DFT results

Q: What does DFT-PBE give for hexagonal GaPtMn in P6₃/mmc?
A: The volume of the conventional unit cell is 90.61 Å³, the number of atoms in the cell is 6 and the volume per atom is 15.10 Å³.